Computed values

Within r2SCAN meta-GGA, Au7Al3 (space group No. 186) is found to have an interband contribution to ε2 at 0.5 eV of 102, an interband contribution to ε2 at 0.75 eV of 61, an interband contribution to ε2 at 1 eV of 48, an interband contribution to ε2 at 1.25 eV of 39, an interband contribution to ε2 at 1.5 eV of 32 and an interband contribution to ε2 at 2 eV of 20. Within r2SCAN meta-GGA, CaZn2AlSi (space group No. 44) is found to have an interband contribution to ε2 at 3 eV of 20 and an interband contribution to ε2 at 5 eV of 6.7. Within r2SCAN meta-GGA, InNbS2 (space group No. 194) is found to have an interband contribution to ε2 at 0.5 eV of 29, an interband contribution to ε2 at 0.75 eV of 23, an interband contribution to ε2 at 1 eV of 20, an interband contribution to ε2 at 1.25 eV of 15, an interband contribution to ε2 at 1.5 eV of 11 and an interband contribution to ε2 at 2 eV of 9.6. Within r²SCAN+rVV10, K3Ga2As2 (space group No. 71) is found to have an interband contribution to ε2 at 3 eV of 7.3 and an interband contribution to ε2 at 5 eV of 6.0. Within r2SCAN meta-GGA, Mg2Rh12P7 (space group No. 174) is found to have an interband contribution to ε2 at 3 eV of 16 and an interband contribution to ε2 at 5 eV of 8.4. CaAg3In2 (space group No. 63) was studied in r2SCAN meta-GGA, where its interband contribution to ε2 at 3 eV equals 6.0 and its interband contribution to ε2 at 5 eV equals 3.7. Sc6Ni5Ga (space group Cmmm) was studied in r2SCAN meta-GGA, where its interband contribution to ε2 at 3 eV equals 12 and its interband contribution to ε2 at 5 eV equals 9.7. Within r2SCAN meta-GGA, FeIrGa (space group No. 189) is found to have an interband contribution to ε2 at 0.5 eV of 38, an interband contribution to ε2 at 0.75 eV of 39, an interband contribution to ε2 at 1 eV of 38, an interband contribution to ε2 at 1.25 eV of 30, an interband contribution to ε2 at 1.5 eV of 32 and an interband contribution to ε2 at 2 eV of 25. Within r2SCAN meta-GGA, ScNbRh2 (space group P4/mmm) is found to have an interband contribution to ε2 at 0.5 eV of 40, an interband contribution to ε2 at 0.75 eV of 34, an interband contribution to ε2 at 1 eV of 36, an interband contribution to ε2 at 1.25 eV of 35, an interband contribution to ε2 at 1.5 eV of 28 and an interband contribution to ε2 at 2 eV of 23. Within r2SCAN meta-GGA, Zr5AuZn4 (space group No. 123) is found to have an interband contribution to ε2 at 3 eV of 13 and an interband contribution to ε2 at 5 eV of 7.3. Within r2SCAN meta-GGA, Nb6Mo5Zn (space group No. 71) is found to have an interband contribution to ε2 at 3 eV of 21 and an interband contribution to ε2 at 5 eV of 16. Within r2SCAN meta-GGA, Zr4N5 (space group No. 12) is found to have an interband contribution to ε2 at 3 eV of 5.7 and an interband contribution to ε2 at 5 eV of 6.7. Within r2SCAN meta-GGA, Ca2LaAg4 (space group No. 71) is found to have an interband contribution to ε2 at 0.5 eV of 76, an interband contribution to ε2 at 0.75 eV of 53, an interband contribution to ε2 at 1 eV of 38, an interband contribution to ε2 at 1.25 eV of 22, an interband contribution to ε2 at 1.5 eV of 13 and an interband contribution to ε2 at 2 eV of 8.2. BiIn2MoO8 (space group No. 65) was studied in r2SCAN meta-GGA, where its interband contribution to ε2 at 3 eV equals 2.9 and its interband contribution to ε2 at 5 eV equals 2.1. ZrCu7In5 (space group No. 44) was studied in r2SCAN meta-GGA, where its interband contribution to ε2 at 0.5 eV equals 100, its interband contribution to ε2 at 0.75 eV equals 67, its interband contribution to ε2 at 1 eV equals 35, its interband contribution to ε2 at 1.25 eV equals 29, its interband contribution to ε2 at 1.5 eV equals 26 and its interband contribution to ε2 at 2 eV equals 19. L10 FeNi (space group P4/mmm) was studied in r2SCAN meta-GGA, where its interband contribution to ε2 at 0.5 eV equals 3.1, its interband contribution to ε2 at 0.75 eV equals 2.2, its interband contribution to ε2 at 1 eV equals 6.5, its interband contribution to ε2 at 1.25 eV equals 16, its interband contribution to ε2 at 1.5 eV equals 25 and its interband contribution to ε2 at 2 eV equals 30. Within r2SCAN meta-GGA, Y2RuGa6 (space group No. 164) is found to have an interband contribution to ε2 at 0.5 eV of 64, an interband contribution to ε2 at 0.75 eV of 69, an interband contribution to ε2 at 1 eV of 42, an interband contribution to ε2 at 1.25 eV of 31, an interband contribution to ε2 at 1.5 eV of 29 and an interband contribution to ε2 at 2 eV of 23. Ca2NiCu3 (space group No. 194) was studied in r2SCAN meta-GGA, where its interband contribution to ε2 at 0.5 eV equals 97, its interband contribution to ε2 at 0.75 eV equals 48, its interband contribution to ε2 at 1 eV equals 28, its interband contribution to ε2 at 1.25 eV equals 28, its interband contribution to ε2 at 1.5 eV equals 20 and its interband contribution to ε2 at 2 eV equals 13. SrAu4Bi (space group No. 216) was studied in r2SCAN meta-GGA, where its interband contribution to ε2 at 0.5 eV equals 32, its interband contribution to ε2 at 0.75 eV equals 14, its interband contribution to ε2 at 1 eV equals 14, its interband contribution to ε2 at 1.25 eV equals 18, its interband contribution to ε2 at 1.5 eV equals 32 and its interband contribution to ε2 at 2 eV equals 20. Within r2SCAN meta-GGA, ordered Ga0.75Al0.25 (space group No. 65) is found to have an interband contribution to ε2 at 3 eV of 3.7 and an interband contribution to ε2 at 5 eV of 0.75. ErCoIn5 (space group P4/mmm) was studied in r2SCAN meta-GGA, where its interband contribution to ε2 at 3 eV equals 18 and its interband contribution to ε2 at 5 eV equals 7.0. CoRh2Al8 (space group Immm) was studied in r2SCAN meta-GGA, where its interband contribution to ε2 at 0.5 eV equals 50, its interband contribution to ε2 at 0.75 eV equals 39, its interband contribution to ε2 at 1 eV equals 29, its interband contribution to ε2 at 1.25 eV equals 24, its interband contribution to ε2 at 1.5 eV equals 23 and its interband contribution to ε2 at 2 eV equals 17. Ca2Cu3Zn (space group Fmmm) was studied in r2SCAN meta-GGA, where its interband contribution to ε2 at 0.5 eV equals 33, its interband contribution to ε2 at 0.75 eV equals 10, its interband contribution to ε2 at 1 eV equals 5.7, its interband contribution to ε2 at 1.25 eV equals 21, its interband contribution to ε2 at 1.5 eV equals 16 and its interband contribution to ε2 at 2 eV equals 7.0. Y2CuSn4 (space group No. 38) was studied in r2SCAN meta-GGA, where its interband contribution to ε2 at 3 eV equals 17 and its interband contribution to ε2 at 5 eV equals 7.8.